1. NaAuC2 (P-6m2): MS2 conventional cell volume 86.89 Å³, number of formula units Z 1, volume per atom 21.72 Å³
2. C17H18O4S (P21): r2SCAN+rVV10 conventional cell volume (80 atoms) 732.8 Å³
3. PbSrNb2O6 (I-42m): DFT (PBE) unit cell volume (20 atoms) 269.4 Å³
4. CaSn2Pb2S5 (Imm2): r2SCAN+rVV10 cell volume 498.4 Å³, number of atoms in the cell 20, volume per atom 24.92 Å³
5. CuAuGaBO4 (I-4): MACE-MPA-0 (machine-learned potential) unit cell volume (Z = 2) 176.2 Å³
6. Fr2Pd3NpS6 (Fmmm): r2SCAN+rVV10 unit cell volume 2558 Å³, number of atoms in the cell 96
7. ScNiGe (P6_3mc): DFT (r2SCAN) cell volume V 93.16 Å³, number of atoms in the cell 6
8. Ta2MoTe6 (C2/m): rev-vdW-DF2 cell volume 479.0 Å³, number of formula units Z 2
9. KCu2TcCl8 (P-1): r2SCAN+rVV10 unit cell volume (12 atoms) 294.1 Å³
10. AgFeCl3I (P1): hybrid DFT (HSE06) volume of the conventional unit cell 213.2 Å³, number of formula units Z 1
11. NiPdAs (P-62m): DFT (r2SCAN) volume of the conventional unit cell (9 atoms) 124.0 Å³
12. Ba2PtCu (R3m): DFT (PBEsol) unit cell volume (hexagonal axes) 422.5 Å³, number of atoms in the cell 12